Task: estimate the r2SCAN meta-GGA result for EuMo6Se8 (R-3, No. 148).
Answer: ρ 7.04 g/cm3

Q: What does r²SCAN with spin–orbit coupling give for hole transport in Ba2Pd(PO4)2 (C2/m, No. 12) (remark: The holes are so heavy that they may hop rather than move in bands, which the calculation assumes)?
A: The thermoelectric power (TEP) at 600 K with doping of 1e+18 per cubic centimetre is 782 uV/K, the thermoelectric power (TEP) at 600 K with doping of 1e+19 per cubic centimetre is 583 uV/K, the thermoelectric power (TEP) at 600 K with doping of 1e+20 per cubic centimetre is 384 uV/K and the thermoelectric power (TEP) at 600 K with doping of 1e+21 per cubic centimetre is 179 uV/K.

Q: What does r²SCAN+rVV10 give for Mg3MoO6 (R3, No. 146)?
A: The ρ is 4.24 g/cm3, the energy relative to competing phases is 43 meV per atom and the cohesive energy is 5.54 eV/atom.

Task: estimate the r2SCAN meta-GGA result for Ta6Nb5 (C2/m).
Answer: ε″ (interband, 3 eV) 18 and ε″ (interband, 5 eV) 20